DFT results

DFT-PBE gives cubic Ta4GeC3 (#215) a unit cell volume of 131.0 Å³, a number of atoms in the cell of 8 and a volume per atom of 16.38 Å³. DFT (r2SCAN) predicts that orthorhombic Pr2NCl3 (#72) has a unit cell volume (24 atoms) of 582.2 Å³. DFT (r2SCAN) predicts that NbVC (Cmmm) has a unit cell volume of 151.5 Å³, a number of formula units Z of 4 and a volume per atom of 12.62 Å³. DFT (r2SCAN) predicts that orthorhombic MgLu3Rh3Zn2 (#38) has a unit cell volume of 332.5 Å³, a number of atoms in the cell of 18 and a volume per atom of 18.47 Å³.